Task: estimate the r2SCAN+rVV10 result for CaCs2Br3Cl in Immm.
Answer: electron density of states mass 0.39 m_e, effective density of conduction states at 300 K 6.1e+18 per cm³, distance to the next conduction band 0.18 eV, hole mass 5.6 m_e, hole density of states mass 7.5 m_e and effective density of valence states at 300 K 5.1e+20 per cm³

Q: What does DFT (r2SCAN) give for CrMg3H8 in P2_12_12_1?
A: The electron density of states mass is 6.4 m_e, the effective density of conduction states at 300 K is 4.1e+20 per cm³, the distance to the next conduction band is 0.00 eV, the hole mass is 4.4 m_e, the hole density of states mass is 10 m_e and the effective density of valence states at 300 K is 8.2e+20 per cm³.